- (011) Mo2MnF12 surface (space group P-1, #2), top layer F, then F and F: r2SCAN+U+rVV10 E_surf 0.31 J m⁻²
- (110) NiCoRu surface (space group I4mm, #107), film thickness 10.8 Å: PBEsol E_surf 2.96 J m⁻²
- Pd3Au3Zn2Al4 (space group P-3m1), (01-14) surface: r²SCAN E_surf 1.04 J m⁻²
- La3Cu (space group Imm2), (100) surface, 5.4 Å film: PET-MAD-S 1.6 (machine-learned potential) E_surf 0.89 J m⁻²
- (11-20) Ca7GeRu16O48 surface (space group P31m, #157): r²SCAN (remark: may be polar) E_surf 1.26 J m⁻²
- (100) InHg2Zr5 surface (space group I4/mmm, #139): r²SCAN E_surf 1.51 J m⁻²
- MoAl (space group Fd-3m), (110) surface, 8.7 Å film: HSE06 (remark: doubtful: it includes the strain energy of another functional's geometry) E_surf 2.28 J m⁻²
- (311) ZnBa2TeO6 surface (space group Fm-3m, #225): r²SCAN E_surf 1.18 J m⁻²
- (11-20) Pa2BiS6 surface (space group P-3, #147): r2SCAN+rVV10 E_surf 0.58 J m⁻²
- (312) Cu2AgAsTe4 surface (space group I-42m, #121): r2SCAN+rVV10 E_surf 0.44 J m⁻²
- (111) Ac3C4 surface (space group Cmmm, #65): r²SCAN E_surf 0.56 J m⁻²
- (111) AlScBr4Cl2 surface (space group C2, #5): r2SCAN+rVV10 E_surf 0.22 J m⁻²
- (101) Mn4YLaGe4 surface (space group P4/mmm, #123), top layer 2 Ge, then 2 Mn: r²SCAN E_surf 1.39 J m⁻²
- (110) Al5Pd4Co surface (space group P4/mmm, #123), film thickness 4.2 Å: PBEsol E_surf 1.64 J m⁻²
- (211) cubic lead scandium tantalum oxide surface: r²SCAN E_surf 1.02 J m⁻²
- (110) Ti8MgCa7O24 surface (space group I-4m2, #119): r²SCAN E_surf 1.12 J m⁻²
- (10-13) Cu2BaNaSb2 surface (space group P-3m1, #164): r2SCAN+rVV10 (remark: perhaps lowered by a distortion) E_surf 0.68 J m⁻²
- (100) RhMg5Y surface (space group Cmcm, #63), top layer RhMg5Y, then RhMg5Y: r²SCAN E_surf 1.02 J m⁻²
- (010) Nb2Mn2O7 surface (space group C2/m, #12), top layer Mn, then 2 O: r2SCAN+U E_surf 0.68 J m⁻²
- (0001) Ni2IrSc4 surface (space group R-3m, #166), film thickness 21.5 Å: LDA (remark: doubtful: it includes the strain energy of another functional's geometry) E_surf 1.15 J m⁻²
- V4Al5 (space group C2/m), (001) surface: r²SCAN E_surf 1.81 J m⁻²
- (0001) Mn2NiTl2O6 surface (space group R-3, #148): r²SCAN E_surf 0.02 J m⁻²
- (013) Ir3B2 surface (space group Imma, #74), top layer half a plane of Ir, then B: r²SCAN E_surf 2.38 J m⁻²
- (110) PbRhZrLi surface (space group F-43m, #216), film thickness 11.5 Å: r²SCAN E_surf 1.45 J m⁻²
- (10-1) Pt7RhTa4 surface (space group C2, #5): r²SCAN E_surf 1.94 J m⁻²
- (01-15) BeZnTeSe surface (space group R3m, #160): r2SCAN+rVV10 (remark: may be polar) E_surf 0.76 J m⁻²
- (21-31) Ir3Co2Fe3 surface (space group R-3m, #166): r²SCAN E_surf 2.60 J m⁻²
- (20-21) CeB2 surface (space group P6/mmm, #191): r²SCAN E_surf 1.90 J m⁻²
- (11-1) Ga4BaO7 surface (space group C2/c, #15): r²SCAN (remark: perhaps lowered by a distortion) E_surf 1.07 J m⁻²
- (100) tetragonal perovskite lead(II) titanate surface: r²SCAN E_surf 0.82 J m⁻²
- (107) AuCu2Zr3Hf3 surface (space group I4mm, #107): r²SCAN E_surf 1.88 J m⁻²
- Mg3V7Si5O20 (space group C2/m), (100) surface: r2SCAN+U (remark: may be polar) E_surf 2.10 J m⁻²